Task: estimate the r2SCAN+U+rVV10 result for K2VBr2Cl4 in I4/m.
Answer: electron density of states mass 2.0 m_e, effective density of conduction states at 300 K 7.1e+19 per cm³, distance to the next conduction band of its spin 0.00 eV, distance to the conduction bottom of the other spin 0.84 eV, hole mass 3.2 m_e and hole density of states mass 2.0 m_e

Task: estimate the r2SCAN meta-GGA result for trigonal Rb3Cd2PdF9 in P-3m1, #164.
Answer: electron density of states mass 7.1 m_e, effective density of conduction states at 300 K 4.7e+20 per cm³, distance to the next conduction band of its spin 0.09 eV, hole mass 1.7 m_e, hole density of states mass 3.1 m_e and effective density of valence states at 300 K 1.4e+20 per cm³

Task: estimate the r2SCAN meta-GGA result for monoclinic Ba5Bi2O9(O2) in C2, #5.
Answer: electron density of states mass 1.1 m_e, effective density of conduction states at 300 K 2.7e+19 per cm³, distance to the next conduction band 0.07 eV, hole mass 5.8 m_e, hole density of states mass 6.4 m_e and effective density of valence states at 300 K 4e+20 per cm³

Q: What does r2SCAN+rVV10 give for triclinic RbCu2HfCl8 in P-1, #2?
A: The electron density of states mass is 9.6 m_e, the effective density of conduction states at 300 K is 7.5e+20 per cm³, the distance to the next conduction band of its spin is 2.29 eV, the hole mass is 27 m_e, the hole density of states mass is 13 m_e and the effective density of valence states at 300 K is 1.1e+21 per cm³.

Q: What does r2SCAN meta-GGA give for trigonal RaPbSn in P3m1, #156?
A: The electron density of states mass is 0.69 m_e, the effective density of conduction states at 300 K is 1.4e+19 per cm³, the distance to the next conduction band is 0.80 eV, the hole mass is 0.098 m_e, the hole density of states mass is 1.1 m_e and the effective density of valence states at 300 K is 2.8e+19 per cm³.

Q: What does r2SCAN+U give for monoclinic LiUCl5 in C2/c, #15?
A: The electron density of states mass is 21 m_e, the effective density of conduction states at 300 K is 2.4e+21 per cm³, the distance to the next conduction band of its spin is 0.00 eV, the distance to the conduction bottom of the other spin is 0.99 eV, the hole mass is 6.2 m_e and the hole density of states mass is 5.5 m_e.

Task: estimate the r2SCAN+U result for monoclinic Ba2FeV2O9 in P2_1/m, #11.
Answer: electron density of states mass 6.9 m_e, effective density of conduction states at 300 K 4.6e+20 per cm³, distance to the next conduction band of its spin 0.02 eV, distance to the conduction bottom of the other spin 1.03 eV, hole mass 4.4 m_e and hole density of states mass 3.6 m_e

Task: estimate the r2SCAN+rVV10 result for RbHIBr in Pm.
Answer: electron density of states mass 0.46 m_e, effective density of conduction states at 300 K 7.8e+18 per cm³, distance to the next conduction band 0.46 eV, hole mass 1.0 m_e, hole density of states mass 4.7 m_e and effective density of valence states at 300 K 2.5e+20 per cm³

Task: estimate the r2SCAN+rVV10 result for monoclinic C7H10N2O6 in C2/c, #15.
Answer: electron density of states mass 9.7 m_e, effective density of conduction states at 300 K 7.6e+20 per cm³, distance to the next conduction band 0.00 eV, hole mass 5.6 m_e, hole density of states mass 5.1 m_e and effective density of valence states at 300 K 2.9e+20 per cm³

Task: estimate the r2SCAN+rVV10 result for tetragonal Cs4HfTe4 in I-42m, #121.
Answer: electron density of states mass 0.97 m_e, effective density of conduction states at 300 K 2.4e+19 per cm³, distance to the next conduction band 0.14 eV, hole mass 3.2 m_e, hole density of states mass 4.4 m_e and effective density of valence states at 300 K 2.3e+20 per cm³

Q: What does r2SCAN meta-GGA give for trigonal NaTiIO6 in P-31c, #163?
A: The electron density of states mass is 1.6 m_e, the effective density of conduction states at 300 K is 5.2e+19 per cm³, the distance to the next conduction band is 0.00 eV, the hole mass is 6.1 m_e, the hole density of states mass is 17 m_e and the effective density of valence states at 300 K is 1.8e+21 per cm³.

Task: estimate the r2SCAN meta-GGA result for tetragonal LaVO4.
Answer: electron density of states mass 1.3 m_e, effective density of conduction states at 300 K 3.6e+19 per cm³, distance to the next conduction band 0.63 eV, hole mass 2.4 m_e, hole density of states mass 9.0 m_e and effective density of valence states at 300 K 6.8e+20 per cm³

Task: estimate the r2SCAN meta-GGA result for SrGaH4I in C2/m.
Answer: electron density of states mass 1.6 m_e, effective density of conduction states at 300 K 5.1e+19 per cm³, distance to the next conduction band 0.00 eV, hole mass 3.7 m_e, hole density of states mass 11 m_e and effective density of valence states at 300 K 8.6e+20 per cm³

Q: What does r2SCAN+U give for rhombohedral CdMnO3 in R-3, #148?
A: The electron density of states mass is 4.4 m_e, the effective density of conduction states at 300 K is 2.3e+20 per cm³, the distance to the next conduction band of its spin is 0.26 eV, the distance to the conduction bottom of the other spin is 0.94 eV, the hole mass is 3.3 m_e and the hole density of states mass is 6.3 m_e.

Task: estimate the r2SCAN meta-GGA result for monoclinic Cs2Co3(N3)8 in P2_1/c, #14.
Answer: electron density of states mass 21 m_e, effective density of conduction states at 300 K 2.4e+21 per cm³, distance to the next conduction band of its spin 0.02 eV, hole mass 46 m_e, hole density of states mass 11 m_e and effective density of valence states at 300 K 8.7e+20 per cm³

Task: estimate the r2SCAN+rVV10 result for rhombohedral Li2MgGeBr6 in R3, #146.
Answer: electron density of states mass 3.5 m_e, effective density of conduction states at 300 K 1.6e+20 per cm³, distance to the next conduction band 0.33 eV, hole mass 2.9 m_e, hole density of states mass 8.5 m_e and effective density of valence states at 300 K 6.3e+20 per cm³

Task: estimate the r2SCAN+U result for tetragonal Fr2WF6 in I4/mmm, #139.
Answer: electron density of states mass 8.7 m_e, effective density of conduction states at 300 K 6.4e+20 per cm³, distance to the next conduction band of its spin 1.45 eV, distance to the conduction bottom of the other spin 1.01 eV, hole density of states mass 30 m_e and effective density of valence states at 300 K 4.1e+21 per cm³

Q: What does r2SCAN meta-GGA give for monoclinic LaBiO3 in P2_1/c, #14?
A: The electron density of states mass is 0.76 m_e, the effective density of conduction states at 300 K is 1.7e+19 per cm³, the distance to the next conduction band is 1.06 eV, the hole mass is 3.0 m_e, the hole density of states mass is 4.3 m_e and the effective density of valence states at 300 K is 2.2e+20 per cm³.

Task: estimate the r2SCAN+rVV10 result for orthorhombic RbPSeS2 in Immm, #71.
Answer: electron density of states mass 2.3 m_e, effective density of conduction states at 300 K 8.5e+19 per cm³, distance to the next conduction band 0.66 eV, hole mass 1.3 m_e, hole density of states mass 3.1 m_e and effective density of valence states at 300 K 1.4e+20 per cm³

Q: What does r2SCAN+rVV10 give for CHKN2 in P212121?
A: The electron density of states mass is 0.64 m_e, the effective density of conduction states at 300 K is 1.3e+19 per cm³, the distance to the next conduction band is 0.85 eV, the hole mass is 6.2 m_e, the hole density of states mass is 5.9 m_e and the effective density of valence states at 300 K is 3.6e+20 per cm³.

Q: What does r2SCAN meta-GGA give for triclinic CuIrF6 in P-1, #2?
A: The electron density of states mass is 5.8 m_e, the effective density of conduction states at 300 K is 3.5e+20 per cm³, the distance to the next conduction band of its spin is 0.29 eV, the distance to the conduction bottom of the other spin is 2.29 eV, the hole mass is 4.5 m_e and the hole density of states mass is 5.6 m_e.

Q: What does r2SCAN meta-GGA give for monoclinic Ca3Ta2O8 in C2/c, #15?
A: The electron density of states mass is 8.5 m_e, the effective density of conduction states at 300 K is 6.2e+20 per cm³, the distance to the next conduction band is 0.00 eV, the hole mass is 3.6 m_e, the hole density of states mass is 9.4 m_e and the effective density of valence states at 300 K is 7.3e+20 per cm³.

Task: estimate the r2SCAN+U result for monoclinic SrCaMnTiO6 in P2_1, #4.
Answer: electron density of states mass 1.4 m_e, effective density of conduction states at 300 K 4.3e+19 per cm³, distance to the next conduction band of its spin 0.03 eV, hole mass 2.9 m_e, hole density of states mass 6.1 m_e and effective density of valence states at 300 K 3.8e+20 per cm³

Q: What does r2SCAN+rVV10 give for ZnGaAlTe2Se2 in P1?
A: The electron density of states mass is 0.48 m_e, the effective density of conduction states at 300 K is 8.4e+18 per cm³, the distance to the next conduction band is 0.57 eV, the hole mass is 0.52 m_e, the hole density of states mass is 1.3 m_e and the effective density of valence states at 300 K is 3.9e+19 per cm³.

Task: estimate the r2SCAN+rVV10 result for monoclinic NaLi2ScBr6 in C2, #5.
Answer: electron density of states mass 8.7 m_e, effective density of conduction states at 300 K 6.4e+20 per cm³, distance to the next conduction band 0.00 eV, hole mass 2.3 m_e, hole density of states mass 4.6 m_e and effective density of valence states at 300 K 2.5e+20 per cm³

Q: What does r2SCAN+U give for monoclinic FeV3O8 in C2, #5?
A: The electron density of states mass is 1.7 m_e, the effective density of conduction states at 300 K is 5.4e+19 per cm³, the distance to the next conduction band of its spin is 0.01 eV, the distance to the conduction bottom of the other spin is 0.89 eV, the hole mass is 1.2 m_e and the hole density of states mass is 0.83 m_e.

Task: estimate the r2SCAN meta-GGA result for SrMg3(CO3)4 in R32.
Answer: electron density of states mass 2.6 m_e, effective density of conduction states at 300 K 1.1e+20 per cm³, distance to the next conduction band 0.14 eV, hole mass 26 m_e, hole density of states mass 15 m_e and effective density of valence states at 300 K 1.5e+21 per cm³

Q: What does r2SCAN+rVV10 give for monoclinic Rb3Sm2ErS6 in C2/m, #12?
A: The electron density of states mass is 1.3 m_e, the effective density of conduction states at 300 K is 3.9e+19 per cm³, the distance to the next conduction band is 0.39 eV, the hole mass is 0.89 m_e, the hole density of states mass is 1.8 m_e and the effective density of valence states at 300 K is 5.9e+19 per cm³.

Task: estimate the r2SCAN+rVV10 result for rhombohedral NbHS2 in R3m, #160.
Answer: electron density of states mass 2.5 m_e, effective density of conduction states at 300 K 9.9e+19 per cm³, distance to the next conduction band 0.63 eV, hole mass 0.94 m_e, hole density of states mass 3.2 m_e and effective density of valence states at 300 K 1.4e+20 per cm³

Q: What does r2SCAN+rVV10 give for rhombohedral K2BeSnCl6 in R3, #146?
A: The electron density of states mass is 3.2 m_e, the effective density of conduction states at 300 K is 1.4e+20 per cm³, the distance to the next conduction band is 0.22 eV, the hole mass is 7.6 m_e, the hole density of states mass is 14 m_e and the effective density of valence states at 300 K is 1.2e+21 per cm³.

Q: What does r2SCAN+rVV10 give for triclinic C12H12FN5O3 in P-1, #2?
A: The electron density of states mass is 9.1 m_e, the effective density of conduction states at 300 K is 6.9e+20 per cm³, the distance to the next conduction band is 0.00 eV, the hole mass is 8.1 m_e, the hole density of states mass is 6.3 m_e and the effective density of valence states at 300 K is 3.9e+20 per cm³.

Q: What does r2SCAN+rVV10 give for C10H13NO2S in P-1?
A: The electron density of states mass is 6.6 m_e, the effective density of conduction states at 300 K is 4.3e+20 per cm³, the distance to the next conduction band is 0.13 eV, the hole mass is 9.4 m_e, the hole density of states mass is 8.9 m_e and the effective density of valence states at 300 K is 6.6e+20 per cm³.